[DFT (PBEsol)] MnPd2 (Fmmm, #69): cell volume = 168.9 Å³, number of atoms in the cell = 12, volume per atom = 14.08 Å³
[non-SCC DFTB (tight binding)] 4H-carborundum (P63mc, #186): cell volume = 84.37 Å³, number of formula units Z = 4
[r2SCAN meta-GGA] GaGe2 (P-3m1, #164): cell volume (Z = 7) = 464.5 Å³, volume per atom = 22.12 Å³
[SevenNet-0 (machine-learned potential)] TlCuO (Cmme, #67) (remark: doubtful: it relaxed to a cell whose proportions differ from the given one's by over 8%): cell volume (Z = 4) = 240.8 Å³
[r2SCAN+U] CuZnW2O8 (P1, #1): cell volume (Z = 1) = 132.6 Å³
[DFT (PBEsol)] PtCoO2 (R-3m): cell volume (hexagonal axes, 12 atoms) = 121.0 Å³
[r2SCAN meta-GGA] W3N5 (Cmcm): cell volume (Z = 4) = 386.2 Å³
[DFT (PBE)] CeNiBN (P4/nmm): cell volume = 97.28 Å³, number of atoms in the cell = 8